Computed values

Compound & Symmetry & System & Method & Remark & Result \\
\hline
Cu2NiZnTe4 & I-42m & P substituting for Te, 1 in 16 & DFT (r2SCAN) & - & substitution energy E_sub 0.67 eV \\
LiMnP₃O₉ & P2₁2₁2₁ & - & r2SCAN+U & - & Mn quadrupolar coupling magnitude 6.26 MHz; position of the highest-frequency peak in the manganese NQR spectrum 1.88 MHz \\
CdSbP & C2 & - & r2SCAN+rVV10 & - & 3p-projected electron count per P site in the occupied bands 3.8; centroid of the occupied P 3p PDOS (E_VBM = 0) -3.38 eV \\
InNbO₄ & P2/c & - & DFT-PBEsol & - & ΔEf -2.35 eV/atom \\
Ni₂Rh₉Ir & P4/mmm & - & DFT (r2SCAN) & - & nearest-neighbour bond length d(Ni–Rh) 2.63 angstrom; NN Rh–Rh separation 2.65 angstrom; nearest-neighbour bond length d(Rh–Ir) 2.67 angstrom \\
W₃NiP₄ & Pm & - & DFT (r2SCAN) & - & interband ε2 at 3 eV 17; interband ε2 at 5 eV 14 \\
Rh₅ZnIn₄ & P4/mmm & - & DFT (r2SCAN) & - & Rh 4d partial density of states at the Fermi level per eV per Rh atom 0.31; Zn 3d partial density of states at the Fermi level per eV per Zn atom 0.009; In 5s partial density of states at the Fermi level per eV per In atom 0.011; In 5p partial density of states at the Fermi level per eV per In atom 0.14 \\
Mg₂Cu₃S₄Te & R3m & - & MACE-MPA-0 (machine-learned potential) & without LO-TO splitting & highest optical phonon frequency at Γ 383 1/cm \\
Sr3GeS4 & Pmn21 & holes & r2SCAN + spin-orbit coupling & - & 300 K Seebeck coefficient when doped to 1e+18 carriers per cubic centimeter 517 uV/K; 300 K Seebeck coefficient when doped to 1e+19 carriers per cubic centimeter 321 uV/K; 300 K Seebeck coefficient when doped to 1e+20 carriers per cubic centimeter 142 uV/K; 300 K Seebeck coefficient when doped to 1e+21 carriers per cubic centimeter 31 uV/K \\
ScCoBN & P4/nmm & - & DFT (r2SCAN) & - & interband ε2 at 0.5 eV 13; interband ε2 at 0.75 eV 19; interband ε2 at 1 eV 27; interband ε2 at 1.25 eV 20; interband ε2 at 1.5 eV 20; interband ε2 at 2 eV 14 \\
Y₄Ni₂Pd & I4̄2d & - & DFT (r2SCAN) & - & ΔEf -0.40 eV/atom \\
K2NbCl6 & P4/mnc & - & r2SCAN+rVV10 & - & mean K on-site force constant 19 N/m; mean Nb on-site force constant 257 N/m; mean Cl on-site force constant 74 N/m \\
CaYbGe₂N₄ & I4̄ & - & DFT (r2SCAN) & - & average partial charge on calcium by Bader partitioning 1.47 e; average partial charge on ytterbium by Bader partitioning 1.52 e; average partial charge on germanium by Bader partitioning 1.99 e; average partial charge on nitrogen by Bader partitioning -1.74 e \\
La₈Bi₅Se & I4̄ & - & r2SCAN+rVV10 & - & ΔEf -1.22 eV/atom \\
La2In & Pnma & (001) surface, 14.6 Å film & hybrid DFT (HSE06) & - & average DOS within approximately ±0.2 eV of the Fermi level 0.880 states/eV per atom \\
Ca₂AgAu₂Zn & Ibam & - & DFT (r2SCAN) & - & unscreened intraband plasma energy 4.48 eV; minimum unscreened plasma energy over polarizations 3.10 eV; lowest plasmon energy 7.85 eV; quasi-static Q_LSPR (−ε1/ε2) at 633 nm 0.64; opaque-surface solar absorptance α_sol 33 %; daylight transmittance of a 10 nm film 30 % \\
YAlGeO₅ & Pbam & - & DFT (r2SCAN) & - & average Y vibrational frequency ωav 194 1/cm; average Al vibrational frequency ωav 436 1/cm; average Ge vibrational frequency ωav 301 1/cm; average O vibrational frequency ωav 495 1/cm \\
MgP₂ & Pna2₁ & 600 K & DFT (r2SCAN) & - & heat-carrier mean free path (median) 54 nm; median group speed of heat-conducting phonon modes 3.2 km s⁻¹; median relaxation time τ of the heat carriers 16 ps \\
Sc₂Mn₂Ga₂C & C2/m & - & DFT-PBEsol & - & ΔEf -0.51 eV/atom \\
tetragonal BiOI(001)/spinel ZnRh₂O₄(100) & - & - & r2SCAN+rVV10 & - & smallest cross-interface atomic separation 2.64 angstrom \\
YMg₁₁In & C2/m & - & DFT (r2SCAN) & - & 4d-projected electron count per Y site in the occupied bands 2.7; yttrium 4d band centre (filled states only, Fermi level at zero) -1.22 eV; 5s-projected electron count per In site in the occupied bands 1.6; indium 5s band centre (filled states only, Fermi level at zero) -6.06 eV; 5p-projected electron count per In site in the occupied bands 3.8; indium 5p band centre (filled states only, Fermi level at zero) -2.72 eV \\
LiBaPO₄ & P31c & holes & HSE06 + spin-orbit coupling & - & 300 K Seebeck coefficient when doped to 1e+18 carriers per cubic centimeter 663 uV/K; 300 K Seebeck coefficient when doped to 1e+19 carriers per cubic centimeter 466 uV/K; 300 K Seebeck coefficient when doped to 1e+20 carriers per cubic centimeter 276 uV/K; 300 K Seebeck coefficient when doped to 1e+21 carriers per cubic centimeter 123 uV/K \\
B1 KI(110)/cubic InP(110) & - & - & r2SCAN+rVV10 & - & interfacial work of separation 0.33 J/m^2; smallest cross-interface atomic separation 3.05 angstrom; interface dipole potential step ΔV -1.51 eV \\
YHfAl₄ & F4̄3m & - & DFT (r2SCAN) & - & bulk elastic modulus 105 GPa \\
BaNdZn3GaO7 & P63mc & - & r2SCAN shifted to the HSE06 gap & - & refractive index perpendicular to the c axis at 589 nm 1.91; refractive index n in the crystallographic c direction at λ = 589 nm 1.92 \\
SrErCd4 & P6/mmm & - & DFT (r2SCAN) & 4f moments left out & net magnetic moment μ 0.00 μB/atom \\
TaNb₃Ga₂C₂ & P3m1 & - & DFT (r2SCAN) & - & 4p-projected electron count per Ga site in the occupied bands 2.1; gallium 4p band centre (filled states only, Fermi level at zero) -3.13 eV; 2p-projected electron count per C site in the occupied bands 3.2; carbon 2p band centre (filled states only, Fermi level at zero) -4.92 eV \\
Ba₂ZnSb₂ & Ibam & - & r2SCAN+rVV10 & without LO-TO splitting & highest optical phonon frequency at Γ 171 1/cm \\
Sn₅AsSe₄ & I4/m & - & r2SCAN+rVV10 & - & C_abs/V of a small sphere in water (400–700 nm) 8.6 μm²/μm³; C_abs/V of a small sphere in water (700–1350 nm) 2.7 μm²/μm³ \\
HgZn₃S₄ & Amm2 & - & LAK & - & calculated band-gap energy 1.88 eV \\
BiSbTe & Pnma & electrons & r2SCAN + spin-orbit coupling & The undoped crystal's own electrons and holes change the coefficient by 10 μV/K or more up to 10²⁰ per cm³ at 300 K, up to 10²⁰ at 600 K and up to 10²⁰ at 900 K, and the second set's often at heavier doping and lower temperature too. Those values hang on the overlap, and on giving electrons and holes the same relaxation time. r2SCAN can close a real gap. HSE06 gives these bands no gap & 300 K Seebeck coefficient when doped to 1e+18 carriers per cubic centimeter -6 uV/K; 300 K Seebeck coefficient when doped to 1e+19 carriers per cubic centimeter -11 uV/K; 300 K Seebeck coefficient when doped to 1e+20 carriers per cubic centimeter -45 uV/K; 300 K Seebeck coefficient when doped to 1e+21 carriers per cubic centimeter -37 uV/K \\
CaB₄S₇ & Pmn2₁ & 300 K & DFT (r2SCAN) & - & intragranular κ_lat along the a axis (grain size 100 nm) 1.3 W/m·K; lattice thermal conductivity κL of an individual 100 nm crystallite along the b axis 2.4 W/m·K; c-axis κph within one 100 nm crystallite 3.1 W/m·K \\